DFT results

We ran PBE on USbS (#129) and found that its unit cell volume (6 atoms) is 140.0 Å³ and its volume per atom is 23.34 Å³. We ran PET-MAD-S 1.6+D3(BJ) (machine-learned potential) on Al₂NP (#187) and found that its unit cell volume (Z = 1) is 66.12 Å³. We ran PET-OMat-S (machine-learned potential) on TiAgIn (C2/m) and found that its unit cell volume (Z = 4) is 228.0 Å³. We ran r2SCAN on IrNi₆Fe₂ (#12) and found that its volume of the conventional unit cell is 204.3 Å³ and its number of atoms in the cell is 18. When half-Heusler NiMgSb is calculated with PBEsol, the unit-cell volume (12 atoms) is 217.3 Å³ and the volume per atom is 18.11 Å³. When AlGe₂Si₂As (#44) is calculated with r2SCAN, the conventional cell volume is 787.7 Å³ and the number of formula units Z is 6. When HfMo2N3 (Immm) is calculated with SevenNet-0 (machine-learned potential), the conventional cell volume is 126.8 Å³ and the number of atoms in the cell is 12. When InZr₂C (#160) is calculated with BEEF-vdW, the conventional cell volume (hexagonal axes) is 223.3 Å³ and the number of atoms in the cell is 12. When AuRh₃Ca₂ (#166) is calculated with r2SCAN, the unit cell volume (hexagonal axes, Z = 3) is 330.3 Å³ and the volume per atom is 18.35 Å³. When RhPbLiF₆ (#163) is calculated with r2SCAN, the cell volume V (Z = 2) is 254.0 Å³. When Cu₄Pd₃Sc₂ (#12) is calculated with r2SCAN, the volume of the conventional unit cell (Z = 2) is 260.6 Å³ and the volume per atom is 14.48 Å³. We ran r2SCAN on Na2LiO3 (Cm) and found that its unit-cell volume (24 atoms) is 299.8 Å³.